Calculated properties

Y₂NiPd (Pmc2₁) by DFT (r2SCAN) => unit cell volume 169.6 Å³, number of formula units Z 2
Pb₁₂Ti₁₀NbTcO₃₆ (Fmm2) by DFT (r2SCAN) => volume of the conventional unit cell 3218 Å³, number of atoms in the cell 240
Sr₂CoO₄ (Ama2) by DFT (r2SCAN) => unit cell volume (Z = 4) 434.8 Å³, volume per atom 15.53 Å³
BaLaTi₂N₅ (P4/mmm) by WC => unit cell volume 126.1 Å³, number of atoms in the cell 9